Simulation summary

(110) CaCu3Ti4O12 surface (Im-3, #204), top layer 2 O, then O, from the bulk band edges | DFT (r2SCAN) | surface electron affinity: 5.1 eV
Cs2CaI4 (I4/mmm), (100) surface, 9.1 Å film | DFT (PBEsol) | surface electron affinity: 1.8 eV
(001) Ti3Pt4Bi2Sb2 surface (I-42m, #121), top layer half a plane of Pt, then Sb, from the bulk band edges | hybrid DFT (HSE06) | surface electron affinity: 3.6 eV
(010) As2S3O12 surface (P21/c, #14), top layer O (out of AsO3), then SO (out of SO4), O (out of SO3), AsO2 (out of AsO3), half a plane of As2O2, O (out of AsO3), SO, SO2 (out of SO3), 3 O (out of SO4), SO4, SO3, SO, AsO2 (out of AsO3) and As2O2, from the bulk band edges | hybrid DFT (HSE06) | surface electron affinity: 3.0 eV
(010) Te surface (P212121, #19), 12.7 Å slab | hybrid DFT (HSE06) | surface electron affinity: 4.1 eV; vs expt.: Te (P3121): surface electron affinity 4.44 eV (298 K)
(11-20) Cd3Hg2S2Te3 surface (R3m, #160), 8.8 Å slab | hybrid DFT (HSE06) | surface electron affinity: 4.0 eV
(11-20) InAl3As2Sb2 surface (R3m, #160), 10.6 Å slab | MS-PBEl | surface electron affinity: 4.2 eV
(01-15) BaMg2(PO4)2 surface (R-3, #148), top layer O, then O, from the bulk band edges | DFT (r2SCAN) | surface electron affinity: 1.5 eV
(40-1) Cu2WO5 surface (C2/m, #12), top layer O (out of 5 O), then CuW0.5 (out of Cu4W2), 1.5 O (out of 5 O), 3.5 O (out of 5 O), Cu3W1.5 (out of Cu4W2), 4 O (out of 5 O) and 5 O, from the bulk band edges | DFT (r2SCAN) | surface electron affinity: 5.4 eV
Ca2Ti7O16 (R-3), (2-1-13) surface, ending in 5 O over 3 O, from the bulk band edges | hybrid DFT (HSE06) | surface electron affinity: 3.7 eV
(001) PrAl3(BO3)4 surface (C2/c, #15), top layer O, then O and B, from the bulk band edges | DFT (r2SCAN) (remark: 4f levels left out) | surface electron affinity: 1.8 eV
(100) KBiP2S6 surface (P21, #4), top layer S, then S, from the bulk band edges | hybrid DFT (HSE06) | surface electron affinity: 3.6 eV
(10-11) Mg2SeS surface (R-3m, #166), top layer half a plane of S, then Mg, from the bulk band edges | DFT (r2SCAN) | surface electron affinity: 3.4 eV
(010) CuPt2S4 surface (P2/m, #10), top layer Cu2S2, then Pt, from the bulk band edges | DFT (r2SCAN) | surface electron affinity: 5.6 eV
(111) half-Heusler TiIrSb surface, top layer Sb, then Ir, from the bulk band edges | hybrid DFT (HSE06) | surface electron affinity: 3.3 eV